## Ti3CrB4 [Pmmm]
r²SCAN results
d ln M/d ln V: 2.65
incompressibility K: 214 GPa

## SnS/MoS2 van der Waals heterostructure
r2SCAN+rVV10 results
interlayer binding energy: 19.63 meV Å⁻²
vertical distance between the layers: 3.313 Å
interface dipole: -0.174 eV

## ordered Ga0.5Al0.5Sb [R3m]
r2SCAN+rVV10 results
B/G: 1.70
compressional wave velocity: 4.54 km/s
speed of sound (transverse waves): 2.61 km/s
Debye sound velocity vD: 2.90 km/s
Debye temperature θD: 281 K
glass limit of κ_lat: 0.58 W/(m·K)

## Ba2 O8 Ti3 [C2/m], n-type conduction
HSE06 + spin-orbit coupling results
thermopower S with 1e+18 carriers/cm³ at 900 K: -812 μV K⁻¹
thermopower S with 1e+19 carriers/cm³ at 900 K: -614 μV K⁻¹
thermopower S with 1e+20 carriers/cm³ at 900 K: -416 μV K⁻¹
thermopower S with 1e+21 carriers/cm³ at 900 K: -217 μV K⁻¹

## Ir5 Mg2 Si2 Zn1 [P4/mbm]
r²SCAN results
calculated VBM–CBM gap: 0.00 eV

## Pb2CoTeO6 [R-3]
r2SCAN+U results
remark: has imaginary modes
most negative phonon frequency: -22 cm-1
maximum phonon frequency: 708 cm-1

## Cl6 Cs2 Si1 [Fm-3m]
GGA-PBEsol results
formation energy per atom: -1.65 eV atom⁻¹

## Ba1 In2 [Imma], (001) plane strained biaxially by +1.5%
GGA-PBEsol results
frequency of the lowest Γ-point optical mode (negative values denote imaginary frequencies): 55.96 cm-1

## Sr2ZnN2 [I4/mmm]
r²SCAN results
remark: without LO-TO splitting
highest Γ-point phonon frequency: 670 cm-1

## Ge3 S2 Se1(001) surface [P21/m], terminated by S over Ge, from the bulk band edges
r2SCAN+rVV10 results
surface electron affinity (EA): 4.52 eV

## NaC3H2O3N3·H2O [P-1]
r2SCAN+rVV10 results
electric field gradient Vzz at Na: -0.32 ×10²¹ V/m²
electric field gradient asymmetry η at the sodium nucleus: 0.69
absolute value of eQV_zz/h at the sodium nucleus: 0.806 MHz
highest-frequency Na NQR line: 0.433 MHz

## Hf3C2N [Immm]
r²SCAN results
median phonon energy weighted by contribution to the resistivity at 77 K: 18 meV